crystal  space group  theory  volume [Å³ per atom]
barium copper oxide (Ba2Cu2O3)  C2/m, monoclinic  GGA-PBEsol  20